{"formula": "Ni8N", "sg": "Fm-3m", "case": "uniaxially strained by +1% along [001]", "xc": "PBEsol+DMFT", "electronic specific-heat coefficient γ [mJ/(mol K²)]": 87.138}
{"formula": "YAuIn", "sg": "P6_3/mmc", "xc": "r2SCAN", "E_above_hull [meV/atom]": 79, "cohesive energy per atom [eV/atom]": 4.10, "density of states at the Fermi energy [per eV per atom]": 0.45, "bare Sommerfeld coefficient [mJ/(mol K²)]": 3.21, "density [g/cm³]": 9.71, "formation energy E_f calculated with spin–orbit coupling (SOC) [eV/atom]": -0.799}
{"formula": "YMgGaSn", "sg": "Pmmm", "xc": "r2SCAN", "E_above_hull [meV/atom]": 94, "cohesive energy per atom [eV/atom]": 3.49, "density of states at the Fermi energy [per eV per atom]": 0.38, "bare Sommerfeld coefficient [mJ/(mol K²)]": 3.60, "density [g/cm³]": 5.59, "formation energy E_f calculated with spin–orbit coupling (SOC) [eV/atom]": -0.511}
{"formula": "SrAu3In6", "sg": "P2_1/m", "xc": "r2SCAN", "E_above_hull [meV/atom]": 51, "cohesive energy per atom [eV/atom]": 3.05, "density of states at the Fermi energy [per eV per atom]": 0.40, "bare Sommerfeld coefficient [mJ/(mol K²)]": 9.5, "density [g/cm³]": 9.34, "formation energy E_f calculated with spin–orbit coupling (SOC) [eV/atom]": -0.415}
{"formula": "ScCo4Au", "sg": "F-43m", "xc": "r2SCAN", "E_above_hull [meV/atom]": 104, "cohesive energy per atom [eV/atom]": 4.58, "density of states at the Fermi energy [per eV per atom]": 0.90, "bare Sommerfeld coefficient [mJ/(mol K²)]": 12.78, "density [g/cm³]": 9.93, "formation energy E_f calculated with spin–orbit coupling (SOC) [eV/atom]": -0.192}
{"formula": "Cr(BF4)F", "sg": "C2/c", "xc": "r²SCAN+U", "S_vib at 50 K [J/(mol K)]": 25.9, "S_vib at 100 K [J/(mol K)]": 62.3, "S_vib at 200 K [J/(mol K)]": 121.1, "S_vib at 298 K [J/(mol K)]": 166.6, "S_vib at 600 K [J/(mol K)]": 266.7, "S_vib at 1000 K [J/(mol K)]": 349.3}
{"formula": "CuAg14In", "sg": "Amm2", "xc": "r2SCAN", "E_above_hull [meV/atom]": 25, "cohesive energy per atom [eV/atom]": 2.89, "density of states at the Fermi energy [per eV per atom]": 0.26, "bare Sommerfeld coefficient [mJ/(mol K²)]": 9.6, "density [g/cm³]": 10.19}
{"formula": "Eu(OH)I", "sg": "C2/m", "xc": "r2SCAN", "Cv (T = 50 K) [J/(mol K)]": 36.0, "Cv (T = 100 K) [J/(mol K)]": 52.8, "Cv (T = 200 K) [J/(mol K)]": 70.8, "Cv (T = 298 K) [J/(mol K)]": 79.2, "Cv (T = 600 K) [J/(mol K)]": 88.0, "Cv (T = 1000 K) [J/(mol K)]": 91.2}